Simulation summary

r2SCAN run on Au4GaSn5 (Immm, No. 71) finished: shear modulus μ = 13.9 GPa, Young's modulus (Y) = 39.1 GPa, Poisson's ratio σ = 0.40, density ρ = 9.74 g cm⁻³, bulk modulus under hydrostatic loading = 66.5 GPa, universal anisotropy factor A_U = 0.88
PET-MAD-S 1.6 (machine-learned potential) run on BPSi2 (I-42d, No. 122), at 6 GPa finished: softest optical mode frequency at q = 0 (negative if unstable) = 211.8 1/cm
r2SCAN run on Ba4O10PdTi2 (Cmce, No. 64) finished: barium 5p occupation number per atom = 5.9, band center ε_5p − E_VBM of occupied Ba states = -10.90 eV, palladium 4d occupation number per atom = 7.9, band center ε_4d − E_VBM of occupied Pd states = -3.75 eV, titanium 3d occupation number per atom = 2.0, band center ε_3d − E_VBM of occupied Ti states = -3.10 eV
r2SCAN+rVV10 run on C14H12N4O4 (Pc, No. 7) finished: avg. Bader vol. (C) = 10.1 Å^3, avg. Bader vol. (H) = 5.5 Å^3, avg. Bader vol. (O) = 16.8 Å^3, avg. Bader vol. (N) = 11.3 Å^3